Q: What does PBEsol+DMFT give for PdGeSe4 (No. 10) (+1% biaxial strain in the (100) plane)?
A: The linear specific heat coefficient γ is 2.640 mJ/(mol K²).

Task: estimate the PBEsol+DMFT result for CaTi2N3 (Immm).
Answer: linear specific heat coefficient γ 9.816 mJ/(mol K²)

Task: estimate the PBEsol+DMFT result for Nb3Te (No. 223).
Answer: linear specific heat coefficient γ 5.684 mJ/(mol K²)

Task: estimate the PBEsol+DMFT result for a (001) film of TiNiCu2 (about 10 Å thick ({001} on the underlying tetragonal axes)).
Answer: linear specific heat coefficient γ 7.144 mJ/(mol K²)